First-principles data

Zr4AuGa (I422, no. 97) | MACE-MPA-0 (machine-learned potential) | largest normal-mode wavenumber at the simulation cell's Brillouin-zone center: 158.0 cm^-1
C10H14Cl3NO5 (P2_1, no. 4) | r2SCAN+rVV10 | energy separation between the two highest valence bands: 0.00 eV
Ca3Ir4Si4 (I-43m, no. 217) | r2SCAN | Ca RMS displacement per axis at 298 K: 0.124 angstrom | Ir RMS displacement per axis at 298 K: 0.064 angstrom | Si RMS displacement per axis at 298 K: 0.075 angstrom
SrAuSi3 (I4mm, no. 107) | r2SCANh | mean atomic volume: 19.3 Å^3/atom
magnesium metavanadate (MgV2O6) (C2/m, no. 12) | r2SCAN+SOC | valence-band spin splitting: 0.00 meV | valence-band spin-splitting constant: 0.00 eV Å | spin splitting of the conduction band: 0.00 meV | k-linear conduction-band spin-splitting coefficient: 0.00 eV Å
Sc2NiAgC (P4/mmm, no. 123) | r2SCAN (remark: metallic, and in good metals electrons carry most of the heat) | B/G: 1.99 | vl: 6.06 km s⁻¹ | transverse sound velocity: 3.32 km s⁻¹ | vm: 3.70 km s⁻¹ | TD: 443 K | minimum lattice thermal conductivity κ_min: 1.1 W/mK
LaPd5Sb2 (Immm) | r2SCAN | CIELAB lightness L*: 75 | CIELAB a* (+ red, − green): 2 | b*: 5 | metric chroma C*ab: 5
Cs3IO5 (Cmcm, no. 63) | r2SCAN | conduction-band effective mass along a: 0.61 m₀ | electron effective mass along c: 0.65 m₀ | electron effective mass along the b axis: 0.73 m₀
glassy Al24.5Si17.7O28.9N28.9 | r2SCAN+rVV10 (remark: a learned potential made the glass) | dielectric constant (electronic part): 3.40 | static dielectric constant ε0: 8.74
MgSn2 (Fddd, no. 70) | r2SCAN | real part ε1 of the complex permittivity for 633 nm light: -33 | imaginary part of the relative permittivity at 633 nm: 37
Ag2ZrIn (P4mm) | r2SCAN | unscreened Drude plasma energy: 4.89 eV | lowest plasmon energy: 11.08 eV | total solar absorptance of an opaque surface: 44 % | luminous transmittance of a 10 nm thick film: 30 % | hyperbolic spectral bandwidth Δ(ħω): 0.00 eV | average imaginary part of the interband relative permittivity (800–2500 nm): 26
MgPbAt4 (C2/m, no. 12) | r2SCAN+rVV10 shifted to the HSE06 gap | refractive index at 589 nm for light polarized at 15° to a: 2.65 | index of refraction along b at a wavelength of 589 nm: 2.74 | 589 nm refractive index for polarization 13° off the c-axis: 2.84
RhSnS (P2_1/c, no. 14), conduction electrons | HSE06+SOC | highest power factor normalised by the relaxation time at 300 K: 15 ×10¹⁰ W/(m K² s) | highest power factor normalised by the relaxation time at 600 K: 39 ×10¹⁰ W/(m K² s) | highest power factor normalised by the relaxation time at 900 K: 57 ×10¹⁰ W/(m K² s)
Na2YScTe4 (P2/m, no. 10) | PBEsol | mean atomic volume: 29.4 Å^3/atom
IrSn on AlN(0001) | r2SCAN | areal energy density of the interface: 2.18 J/m²
Sr16V8O31 (P1, no. 1) | r2SCAN+U | width of the fully spin-polarized energy window below the VBM: 0.49 eV | fully spin-polarised energy range at the bottom of the conduction band: 0.13 eV